crystal; space group; functional; result
L21 Co2MnGa; -; PBE; unit cell volume (16 atoms) 186.7 Å³
Nb2Pt3; Immm, orthorhombic; PET-MAD-S 1.6 (machine-learned potential); "volume of the conventional unit cell 161.0 Å³; number of formula units Z 2"
Ga3P3N8; P-1, triclinic; r2SCAN; unit-cell volume (28 atoms) 308.3 Å³
tantalum dioxyfluoride; P4_2/mmc, tetragonal; SevenNet-0 (machine-learned potential); volume of the conventional unit cell (8 atoms) 123.1 Å³
Cd3Al2Te6; R3, rhombohedral; MACE-MPA-0 (machine-learned potential); volume of the unit cell (hexagonal axes, Z = 3) 1188 Å³
Zr5Mo; P4/mmm, tetragonal; r2SCAN; "unit cell volume (Z = 1) 130.8 Å³; volume per atom 21.81 Å³"
LiAg(NO3)2; C2/c; r2SCAN; cell volume (40 atoms) 464.8 Å³
Al2BN3; Amm2; rVV10; "volume of the conventional unit cell 281.2 Å³; number of formula units Z 4"
CaAg2S2; P-3m1, trigonal; PBEsol; unit cell volume (5 atoms) 99.08 Å³
W4Al4Bi3Sb; Imm2, orthorhombic; PBE; volume of the unit cell (24 atoms) 444.4 Å³
ordered ZnIn0.5Ga0.5; P4/mmm, tetragonal; SG4; unit cell volume (4 atoms) 71.21 Å³
NdCoGe2; Cmcm, orthorhombic; r2SCAN; "unit-cell volume (Z = 4) 295.8 Å³; volume per atom 18.49 Å³"
AuNiSnBi; P3m1; MACE-MPA-0 (machine-learned potential); "volume of the unit cell (4 atoms) 87.19 Å³; volume per atom 21.80 Å³"
La2SiN2S2; P-1, triclinic; r2SCAN+rVV10; "volume of the conventional unit cell 552.7 Å³; number of formula units Z 4; volume per atom 19.74 Å³"
Rh2ZnGe; P4/mmm; LDA; conventional cell volume (Z = 1) 52.59 Å³
BaSrZrTiO6; F-43m, cubic; SevenNet-0+D3(BJ) (machine-learned potential); volume of the unit cell (40 atoms) 543.4 Å³
Ba2SrIn3Ge3H3; R3, rhombohedral; MACE-MPA-0 (machine-learned potential); "unit cell volume (hexagonal axes) 833.5 Å³; number of atoms in the cell 36; volume per atom 23.15 Å³"
NiAg; Cmmm, orthorhombic; PBE; "unit cell volume 58.13 Å³; number of atoms in the cell 4"
Na2Ca3Ta2O9; R32; PBE; volume of the unit cell (hexagonal axes, Z = 3) 691.2 Å³
löllingite-type ruthenium diarsenide; -; r2SCAN; unit cell volume (6 atoms) 101.2 Å³
Cs2Yb2BiAs; P4mm, tetragonal; r2SCAN+rVV10; volume of the conventional unit cell (Z = 1) 236.3 Å³
HfZnP; P3m1, trigonal; r2SCAN+rVV10; "unit cell volume 312.5 Å³; number of atoms in the cell 18"
SrNiSn3; I4mm, tetragonal; r2SCAN; "volume of the unit cell 245.8 Å³; number of formula units Z 2; volume per atom 24.58 Å³"
HfNb2WP4; Pmm2, orthorhombic; HISS; "unit cell volume 125.2 Å³; number of atoms in the cell 8"
MgBe2As2; P-3m1, trigonal; SCAN; "volume of the conventional unit cell (5 atoms) 78.90 Å³; volume per atom 15.78 Å³"
Y5NiSe4; I4/m, tetragonal; HSE06; unit cell volume (20 atoms) 472.0 Å³
In2AlP3; Imm2, orthorhombic; PBEsol; cell volume V (Z = 2) 282.4 Å³
Sb2O(SO4)2; P4_12_12, tetragonal; r2SCAN+rVV10; "unit-cell volume (52 atoms) 729.0 Å³; volume per atom 14.02 Å³"
Na2AgBiBr6; R3, rhombohedral; r2SCAN+rVV10; "volume of the unit cell (hexagonal axes) 894.9 Å³; number of formula units Z 3"
KPt2Hg4; P4/mmm, tetragonal; r2SCAN; volume of the unit cell (Z = 1) 171.9 Å³
HfTa3Pd2Si4; Cm; MACE-MPA-0 (machine-learned potential); "unit-cell volume 305.1 Å³; number of formula units Z 2; volume per atom 15.26 Å³"
PdCu2Au; Fm-3m, cubic; r2SCAN; "unit-cell volume 220.8 Å³; number of atoms in the cell 16; volume per atom 13.80 Å³"